{"compound": "triclinic Ag₁₆PbCd₈Ge₇S₃₂", "space_group": "P1", "method": "r2SCANh", "total spin moment [μB/formula unit]": 0.00}
{"compound": "monoclinic CuVMo₃S₈", "space_group": "P2₁/c", "method": "r²SCAN", "total spin moment [μB/formula unit]": 0.00}
{"compound": "trigonal RaGe₄O₉", "space_group": "P321", "method": "r²SCAN", "total spin moment [μB/formula unit]": 0.00}
{"compound": "orthorhombic cobalt oxyhydroxide (CoO₂H)", "space_group": "Pnnm", "method": "r2SCAN+U", "total spin moment [μB/formula unit]": 0.00}
{"compound": "MgMnNi2N", "space_group": "P4/mmm", "method": "PBEsol+SOC", "remark": "another spin order may be lower", "total spin moment [μB/formula unit]": 2.71}
{"compound": "UNiGa3", "space_group": "I4mm", "method": "r²SCAN", "total spin moment [μB/formula unit]": 0.00}
{"compound": "rhombohedral ZrSnN₂", "space_group": "R3̄m", "method": "HSE", "total spin moment [μB/formula unit]": 0.00}
{"compound": "CoCu5Al4", "space_group": "P3m1", "method": "HSE", "remark": "doubtful: the run may have ended in a false, metastable or unconverged electronic or spin state; another spin order may be lower", "total spin moment [μB/formula unit]": 2.15}
{"compound": "SrMnO3", "space_group": "Pm-3m", "method": "r2SCAN+U", "total spin moment [μB/formula unit]": 0.00}
{"compound": "monoclinic Fe₂Pd₄Ni₅", "space_group": "C2/m", "method": "GGA-PBEsol", "remark": "another spin order may be lower", "total spin moment [μB/formula unit]": 10.23}
{"compound": "orthorhombic Y₃Co₇Au₂", "space_group": "Pmma", "method": "r²SCAN", "remark": "the magnetic order is undecided", "total spin moment [μB/formula unit]": 10.95}
{"compound": "Au2ScRuO6", "space_group": "Imma", "method": "r2SCAN+rVV10", "total spin moment [μB/formula unit]": 0.00}
{"compound": "orthorhombic Rb₂ReN₃", "space_group": "Cmcm", "method": "GGA-PBE", "total spin moment [μB/formula unit]": 0.00}
{"compound": "tetragonal zirconium diantimonide (ZrSb₂)", "space_group": "I4/mcm", "method": "r²SCAN", "total spin moment [μB/formula unit]": 0.00}
{"compound": "monoclinic KTaWO₆", "space_group": "Cc", "method": "HSE", "total spin moment [μB/formula unit]": 0.00}
{"compound": "tetragonal CaLa₂Te₄", "space_group": "I4̄2d", "method": "r2SCAN+rVV10", "total spin moment [μB/formula unit]": 0.00}
{"compound": "ZnInAsTe", "space_group": "Pmm2", "method": "r2SCAN+rVV10", "total spin moment [μB/formula unit]": 0.00}
{"compound": "post-perovskite sodium zinc fluoride", "method": "r²SCAN", "total spin moment [μB/formula unit]": 0.00}
{"compound": "trigonal Ba₃YTi₂O₉", "space_group": "P3̄m1", "method": "r²SCAN", "total spin moment [μB/formula unit]": 1.00}
{"compound": "hexagonal CsScI₃", "space_group": "P6₃/mmc", "method": "r2SCAN+rVV10", "total spin moment [μB/formula unit]": 0.00}
{"compound": "hexagonal Sr₃Yb₂As₃", "space_group": "P6₃/mcm", "method": "r2SCAN+rVV10", "remark": "the magnetic order is undecided", "total spin moment [μB/formula unit]": 0.98}
{"compound": "triclinic NbNS₄", "space_group": "P1̄", "method": "r2SCAN+rVV10", "total spin moment [μB/formula unit]": 0.00}
{"compound": "rhombohedral BaCoCu₂", "space_group": "R3̄m", "method": "r2SCAN+SOC", "remark": "another spin order may be lower", "total spin moment [μB/formula unit]": 2.11}
{"compound": "hexagonal Si₄B₃O₁₁N", "space_group": "P6̄", "method": "r²SCAN", "total spin moment [μB/formula unit]": 0.00}
{"compound": "In2TeSe4", "space_group": "I4/m", "method": "r2SCAN+rVV10", "total spin moment [μB/formula unit]": 0.00}
{"compound": "tetragonal ZrTl₃", "space_group": "I4/mmm", "method": "r2SCAN+rVV10", "total spin moment [μB/formula unit]": 0.00}
{"compound": "monoclinic HfVO₄", "space_group": "P2₁", "method": "GGA-PBEsol", "remark": "another spin order may be lower", "total spin moment [μB/formula unit]": 1.00}
{"compound": "hexagonal Ni₆AgSb", "space_group": "P6̄m2", "method": "PBEsol+SOC", "remark": "another spin order may be lower", "total spin moment [μB/formula unit]": 0.88}
{"compound": "tetragonal titanium monohydride (TiH)", "space_group": "P4/nmm", "method": "r²SCAN", "total spin moment [μB/formula unit]": 0.00}
{"compound": "triclinic Y₄Th₂HfO₁₂", "space_group": "P1̄", "method": "r²SCAN", "total spin moment [μB/formula unit]": 0.00}
{"compound": "Hf2Co3Cu4", "space_group": "Fmmm", "method": "r²SCAN", "total spin moment [μB/formula unit]": 3.56}
{"compound": "tetragonal Rh₂CoAl₃", "space_group": "P4/mmm", "method": "r2SCAN+SOC", "total spin moment [μB/formula unit]": 0.46}